Computed values

r2SCAN run on Pb5MgLi2 (C2/m, monoclinic) finished: D_calc = 8.34 g cm⁻³, signed distance to the hull of all other phases (positive above) = 59 meV/atom, cohesive energy of the solid = 2.50 eV per atom, N(EF) = 0.34 per eV per atom
r2SCAN+U+rVV10 run on V2PdBr6 (P-31m, trigonal) finished: D_calc = 4.97 g cm⁻³, signed distance to the hull of all other phases (positive above) = 14 meV/atom
r2SCAN run on LiCoH3 (Pm-3m) finished: D_calc = 3.42 g cm⁻³, cohesive energy of the solid = 2.90 eV per atom, N(EF) = 0.06 per eV per atom
r2SCAN run on LuPt2Si2 (C2/m) finished: D_calc = 12.16 g cm⁻³, signed distance to the hull of all other phases (positive above) = 29 meV/atom, cohesive energy of the solid = 6.06 eV per atom, N(EF) = 0.28 per eV per atom
PBE run on ThCr2Si2-type Co2PrSi2 (I4/mmm, tetragonal) finished: D_calc = 6.64 g cm⁻³, signed distance to the hull of all other phases (positive above) = -70 meV/atom, N(EF) = 0.61 per eV per atom
r2SCAN+rVV10 run on VCsS2 (P-1, triclinic) finished: D_calc = 3.45 g cm⁻³, signed distance to the hull of all other phases (positive above) = 57 meV/atom, cohesive energy of the solid = 4.32 eV per atom
r2SCAN run on CoCu3K2S4 (C222, orthorhombic) finished: D_calc = 3.94 g cm⁻³, signed distance to the hull of all other phases (positive above) = -6 meV/atom, cohesive energy of the solid = 3.72 eV per atom, N(EF) = 0.21 per eV per atom
r2SCAN+rVV10 run on CdNaF3 (R3c, rhombohedral) finished: D_calc = 4.58 g cm⁻³, signed distance to the hull of all other phases (positive above) = 33 meV/atom, cohesive energy of the solid = 3.70 eV per atom